CuAu3Ag8 [C2/m]
functional: DFT (PBEsol)
cell volume V: 391.4 Å³
number of formula units Z: 2

Al7C3N3 [P6_3mc]
functional: DFT (r2SCAN)
cell volume: 288.3 Å³
number of atoms in the cell: 26

ReIrCu2N6 [R-3]
functional: DFT-LDA
volume of the unit cell (hexagonal axes): 296.9 Å³
number of atoms in the cell: 30
volume per atom: 9.897 Å³

ZrNiSi2 [Cmcm]
functional: DFT (r2SCAN)
cell volume V (16 atoms): 232.4 Å³
volume per atom: 14.53 Å³